Computed values

formula	symmetry	method	result
InAl3O6	Pna21	r2SCAN	crystallographic density Dx 4.80 g/cc; E_compound − E_competing phases 73 meV/atom; cohesive energy (E_coh) 5.89 eV per atom
Sr2Fe2Ge2C	C2/m	r2SCAN	stiffness coefficient c44 39.9 GPa; stiffness coefficient c55 29.8 GPa; stiffness coefficient c66 41.6 GPa; stiffness coefficient c15 -10.0 GPa; stiffness coefficient c25 11.5 GPa; stiffness coefficient c35 -24.6 GPa
Ca2B2O5	P21/c	r2SCAN	electron effective mass mn* (density of states) 0.56 m0; effective DOS Nc (T = 300 K) 1e+19 per cm³; energy separation to the next conduction band 0.14 eV; hole effective mass mh* 9.2 m0; valence-band density-of-states effective mass 9.8 m0; effective DOS Nv (T = 300 K) 7.7e+20 per cm³
PdIrTe₃	Cmc2₁	r2SCAN	DOS at the Fermi level (SOC included) 0.65 per eV per atom